r2SCAN + spin-orbit coupling gives rhombohedral Bi2HgRb4 in R-3m, No. 166 a magnitude of the valence-band spin splitting of 0.00 meV, a spin-splitting coefficient α_VB of 0.00 eV Å, an energy separation of the spin-split conduction bands of 0.00 meV and a conduction-band spin-splitting coefficient α of 0.00 eV Å.
r2SCAN + spin-orbit coupling gives rhombohedral CaCs2P2O6 in R-3m, No. 166 a magnitude of the valence-band spin splitting of 0.00 meV, a spin-splitting coefficient α_VB of 0.00 eV Å, an energy separation of the spin-split conduction bands of 0.00 meV and a conduction-band spin-splitting coefficient α of 0.00 eV Å.
r2SCAN + spin-orbit coupling predicts that tetragonal RbSb4F13 in I4/m, No. 87 has a magnitude of the valence-band spin splitting of 0.00 meV, a spin-splitting coefficient α_VB of 0.00 eV Å, an energy separation of the spin-split conduction bands of 0.00 meV and a conduction-band spin-splitting coefficient α of 0.00 eV Å.
r2SCAN + spin-orbit coupling predicts that monoclinic LaBa2NaS4 in P2/m, No. 10 has a magnitude of the valence-band spin splitting of 0.00 meV, a spin-splitting coefficient α_VB of 0.00 eV Å, an energy separation of the spin-split conduction bands of 0.00 meV and a conduction-band spin-splitting coefficient α of 0.00 eV Å.
r2SCAN + spin-orbit coupling predicts that orthorhombic SnMg2O4 in Pbam, No. 55 has a magnitude of the valence-band spin splitting of 0.00 meV, a spin-splitting coefficient α_VB of 0.00 eV Å, an energy separation of the spin-split conduction bands of 0.00 meV and a conduction-band spin-splitting coefficient α of 0.00 eV Å.
r2SCAN + spin-orbit coupling gives C11H11BrN2O2 in P21 a magnitude of the valence-band spin splitting of 0.00 meV and an energy separation of the spin-split conduction bands of 0.00 meV.
r2SCAN + spin-orbit coupling predicts that trigonal Cu2Mg2Ca3Sb4 in P-3m1, No. 164 has a magnitude of the valence-band spin splitting of 0.00 meV, a spin-splitting coefficient α_VB of 0.00 eV Å, an energy separation of the spin-split conduction bands of 0.00 meV and a conduction-band spin-splitting coefficient α of 0.00 eV Å.
r2SCAN + spin-orbit coupling predicts that YBi2S4Cl in C2/m has a magnitude of the valence-band spin splitting of 0.00 meV, a spin-splitting coefficient α_VB of 0.00 eV Å, an energy separation of the spin-split conduction bands of 0.00 meV and a conduction-band spin-splitting coefficient α of 0.00 eV Å.